Simulation summary

rhombohedral titanium disulfide (TiS$_2$) (space group #166), Ti(2p) photoemission peak, reference: titanium, in space group 194
functional: r2SCAN
initial-state contribution to the core-level shift: 1.16 eV

T′-La2CuO4 (space group I4/mmm), La 3d core level, reference: fcc lanthanum, in space group 225
functional: r2SCAN
initial-state contribution to the core-level shift: -3.66 eV
final-state screening contribution to the chemical shift: 3.88 eV